DFT results

[PET-OMat-S (machine-learned potential)] InAs (Cmc21): conventional cell volume (Z = 4) = 237.5 Å³
[r2SCAN+rVV10] CdBeTe2 (P-4m2): conventional cell volume = 112.3 Å³, number of formula units Z = 1
[r2SCAN meta-GGA] LaPt4Ni (P6/mmm): conventional cell volume = 212.7 Å³, number of atoms in the cell = 12
[PET-OMAD-S (machine-learned potential)] V7Cu (I4/mmm): conventional cell volume (Z = 2) = 204.0 Å³